r2SCAN with HSE06 band edges gives the point defect Cl_S in SrY2S4 in Pnma (4c site (0.48, 0.25, 0.28), most favorable growth conditions for this defect) a formation energy at the VBM for charge state +1 of -2.18 eV and a formation energy at the VBM for charge state 0 of 0.55 eV.
r²SCAN gives YSb5O12 in R-3m an Y 4d electron count per atom (filled states) of 1.0, a VBM-referenced center of mass of the occupied Y 4d partial DOS of -2.55 eV, a Sb 5s electron count per atom (filled states) of 1.0, a VBM-referenced center of mass of the occupied Sb 5s partial DOS of -6.41 eV, a Sb 5p electron count per atom (filled states) of 1.2 and a VBM-referenced center of mass of the occupied Sb 5p partial DOS of -3.88 eV.
HSEsol predicts that Y8FeGa2 in C2/m has a calculated band gap of 0.00 eV.
r2SCAN+U predicts that CaNi2RuO6 in R3 has a pressure coefficient of the band gap dE_g/dP of 6.3 meV/GPa, a calculated band gap volume deformation potential of -0.95 eV, a calculated slope of the minimum direct gap vs. ln(V/V_0) of -1.44 eV, a d ln μ/d ln V of the magnetic moment μ of 0.45 and a bulk modulus −V(∂P/∂V) of 150 GPa.